Calculated properties

compound & space group & method & result \\
\hline
TiNb₂N₃ & P6₃/mmc & DFT (r2SCAN) & volume of the conventional unit cell 123.4 Å³; number of atoms in the cell 12 \\
BiSb₃Se₄Te₂ & Cm & vdW-DF2 & volume of the conventional unit cell (Z = 2) 679.9 Å³ \\
Cs₂PdS₂ & Immm & hybrid DFT (HSE06) & volume of the conventional unit cell (Z = 2) 293.9 Å³ \\
GeSiH₂Cl₆ & Pmn2₁ & r2SCAN+rVV10 & volume of the conventional unit cell 477.0 Å³; number of formula units Z 2 \\
α-LiGaO₂ & R-3m & SevenNet-l3i5 (machine-learned potential) & volume of the conventional unit cell (hexagonal axes, 12 atoms) 110.3 Å³ \\
Ba3V2O8 & R-3m & DFT (r2SCAN) & volume of the conventional unit cell (hexagonal axes) 619.7 Å³; number of formula units Z 3 \\
ordered Si₀.₅Ge₂.₅N₄ & R-3m & DFT-PBEsol & volume of the conventional unit cell (hexagonal axes, 42 atoms) 408.8 Å³ \\
CrCu₄In & F-43m & DFT (LDA) & volume of the conventional unit cell 308.4 Å³; number of atoms in the cell 24; volume per atom 12.85 Å³ \\
Ti₃Nb₃C₄N₂ & P4mm & SG4 & volume of the conventional unit cell 123.5 Å³; number of atoms in the cell 12; volume per atom 10.29 Å³ \\
CoGe & Pm-3m & DFT-PBEsol & volume of the conventional unit cell (2 atoms) 23.98 Å³ \\
SrCaPtAu & F-43m & hybrid DFT (HSE06) & volume of the conventional unit cell 394.2 Å³; number of atoms in the cell 16 \\
Sr₂CaSbBr₃ & P4/mmm & r2SCAN+D4 & volume of the conventional unit cell (7 atoms) 251.0 Å³; volume per atom 35.86 Å³ \\
irarsite (IrAsS) & P2₁3 & hybrid DFT (HSE06) & volume of the conventional unit cell (Z = 4) 193.4 Å³; volume per atom 16.12 Å³ \\
Lu₂Mn₃B₂P₄ & Cmmm & DFT-PBE & volume of the conventional unit cell 291.5 Å³; number of atoms in the cell 22; volume per atom 13.25 Å³ \\
SbNbC₂ & P6₃mc & PBE+D3(BJ) & volume of the conventional unit cell (8 atoms) 140.6 Å³; volume per atom 17.58 Å³ \\
HfCuNiAl & P63mc & DFT (r2SCAN) & volume of the conventional unit cell (8 atoms) 116.6 Å³ \\
pseudowollastonite-type BaGeO₃ & - & DFT (r2SCAN) & volume of the conventional unit cell 1098 Å³; number of formula units Z 12 \\
ZnPb & P-6m2 & PET-MAD-S 1.6 (machine-learned potential) & volume of the conventional unit cell 48.86 Å³; number of formula units Z 1 \\
KDyS₂ & R-3m & DFT-PBE & volume of the conventional unit cell (hexagonal axes, Z = 3) 315.9 Å³ \\
Mn₂P₅O₁₅ & P2/c & r2SCAN+U & volume of the conventional unit cell (Z = 2) 548.2 Å³ \\
GdN & Fm-3m & r2SCAN+D3(BJ) & volume of the conventional unit cell 121.5 Å³; number of formula units Z 4; volume per atom 15.19 Å³ \\
SrCaLaFe₃O₉ & P3m1 & DFT-PBEsol & volume of the conventional unit cell (15 atoms) 161.6 Å³; volume per atom 10.77 Å³ \\
Zr3In2Ga & P4/mmm & PET-OMAD-S (machine-learned potential) & volume of the conventional unit cell (6 atoms) 121.0 Å³ \\
C₂₀H₁₂As₄S₄ & C2/c & HSE06+D3(BJ) & volume of the conventional unit cell 2134 Å³; number of formula units Z 4; volume per atom 13.33 Å³ \\
NbPtZn & Immm & DFT (r2SCAN) & volume of the conventional unit cell (Z = 4) 183.4 Å³ \\
OsHBr₄Cl₂ & P-1 & rev-vdW-DF2 & volume of the conventional unit cell (8 atoms) 202.2 Å³ \\
MnFe8Pd3 & Pmmm & SevenNet-0 (machine-learned potential) & volume of the conventional unit cell (Z = 1) 155.2 Å³ \\
Na₂PdP₂ & Pbca & r2SCAN+rVV10 & volume of the conventional unit cell (20 atoms) 356.4 Å³; volume per atom 17.82 Å³ \\
GaIn4As5 & Cm & DFT-PBEsol & volume of the conventional unit cell 540.3 Å³; number of atoms in the cell 20; volume per atom 27.02 Å³ \\
Cu₂ZnGeTe₂Se₂ & P1 & BEEF-vdW & volume of the conventional unit cell (8 atoms) 207.5 Å³; volume per atom 25.93 Å³ \\
ScNb₂B₆ & P6/mmm & r2SCAN+rVV10 & volume of the conventional unit cell 84.51 Å³; number of atoms in the cell 9 \\
Lu2(CN2)3 & R-3c & DFT (r2SCAN) & volume of the conventional unit cell (hexagonal axes) 1002 Å³; number of atoms in the cell 66 \\